Simulation summary

MgCu8Zn2 (Immm, #71) by DFT (r2SCAN) => states at the Fermi level 0.28 per eV per atom
Co3Rh2Se8 (C2/m, #12) by DFT (r2SCAN) => states at the Fermi level 0.32 per eV per atom
La3RuRh (P21/c, #14) by DFT (r2SCAN) => states at the Fermi level 0.53 per eV per atom
YCuAuGe2 (I-4m2, #119) by DFT (r2SCAN) => states at the Fermi level 0.20 per eV per atom
Zr2Rh5ZnB2 (P4/mbm) by DFT (r2SCAN) => states at the Fermi level 0.28 per eV per atom
TlCePdSe3 (P21/m, #11) by r²SCAN+rVV10 => states at the Fermi level 0.27 per eV per atom
Ca2Pd2In (Cmmm, #65) by DFT (r2SCAN) => states at the Fermi level 0.43 per eV per atom
Zr8C4O3 (C2/m, #12) by DFT (r2SCAN) => states at the Fermi level 0.34 per eV per atom
Pd3Zn (Pmmn) by DFT (r2SCAN) => states at the Fermi level 0.71 per eV per atom
Mn2Pd6Au (Fmmm, #69) by DFT (r2SCAN) => states at the Fermi level 0.51 per eV per atom
Sc2W2C3 (C2/m, #12) by DFT (r2SCAN) => states at the Fermi level 0.28 per eV per atom
La2CuIn (Fm-3m) by DFT (r2SCAN) => states at the Fermi level 0.88 per eV per atom
LuCoIr2B2 (Cmmm) by DFT (r2SCAN) => states at the Fermi level 0.27 per eV per atom
Sc3Fe2Ge3 (Cmcm, #63) by DFT (r2SCAN) => states at the Fermi level 0.42 per eV per atom
Cs2BeVS4 (Fddd, #70) by r²SCAN+rVV10 => states at the Fermi level 0.36 per eV per atom
MgIn12Bi6 (R-3m, #166) by r²SCAN+rVV10 => states at the Fermi level 0.53 per eV per atom